Simulation summary

Within r2SCAN+rVV10, BiKP₂S₇(100) surface (No. 14) (terminated by S over S and BiS, from the bulk band edges) is found to have a surface electron affinity of 4.02 eV.

HfSrSi₂O₇ (No. 5) was studied in HSE06, where its calculated energy gap equals 6.86 eV.

Within r2SCAN, ZnRhZr₄ (No. 123) is found to have an interband imaginary permittivity ε″ at 3 eV of 14 and an interband imaginary permittivity ε″ at 5 eV of 10.

A sheet of NbW2Mo2S10 was studied in HSE06, where its E_vac − E_F equals 6.09 eV.

Within r2SCAN, Sn₆InBa (No. 38) is found to have an average QTAIM atomic volume of Ba of 28.7 Å^3, an average QTAIM atomic volume of In of 27.7 Å^3 and an average QTAIM atomic volume of Sn of 31.2 Å^3.

Ir₃Co (No. 25) was studied in r2SCAN (remark: metallic, and in good metals electrons carry most of the heat), where its B/G equals 2.13, its longitudinal sound velocity equals 5.22 km s⁻¹, its speed of sound (transverse waves) equals 2.81 km s⁻¹, its mean sound velocity v_m equals 3.13 km s⁻¹, its Debye temperature (Θ_D) equals 391 K and its minimum lattice thermal conductivity equals 1.1 W/m·K.

Ca₃As₄ (No. 43) was studied in r2SCAN+rVV10, where its CBM effective mass equals 0.36 m_0.

Within r2SCAN+rVV10, glassy B-Si-N-O (30 at.% Si, 19 at.% N and 9 at.% O, balance B, density 2.638 g/cm³) (remark: a learned potential made the glass) is found to have a harmonic c_V at 100 K of 0.226 kJ/(kg K), a harmonic c_V at 150 K of 0.411 kJ/(kg K), a harmonic c_V at 200 K of 0.580 kJ/(kg K), a harmonic c_V at 250 K of 0.724 kJ/(kg K), a harmonic c_V at 300 K of 0.844 kJ/(kg K) and a harmonic c_V at 400 K of 1.02 kJ/(kg K).

S on F's site in KHfS2F (P21/m) was studied in r2SCAN with HSE06 band edges (remark: further charges may be stable), where its (+3/+1) transition level above the valence band equals 0.19 eV, its (+3/+1) transition level below the conduction band equals 2.56 eV, its (+1/-1) transition level above the valence band equals 1.68 eV and its (+1/-1) transition level below the conduction band equals 1.07 eV.

PuFr₄O₅ (No. 79) was studied in r2SCAN+U, where its energy above the convex hull equals 8 meV/atom and its calculated density equals 7.79 g/cc.

NpCdF₆ (No. 225) was studied in r2SCAN+U, where its energy above the convex hull equals 61 meV/atom and its calculated density equals 4.55 g/cc.

Ga₂TeSe₂ (No. 9) was studied in r2SCAN+SOC, where its undoped electrical conductivity over relaxation time along the best-conducting direction at 900 K equals 0.00048 ×10¹⁸ per Ω m s, its undoped σ/τ along the second-best conducting axis at 900 K equals 0.00030 ×10¹⁸ per Ω m s and its undoped σ/τ along the least conducting axis at 900 K equals 0.00030 ×10¹⁸ per Ω m s.